Simulation summary

triclinic Pd₂GeP₂Se (P1̄) | r2SCAN+rVV10 | rigidity modulus 47 GPa | elastic modulus 121 GPa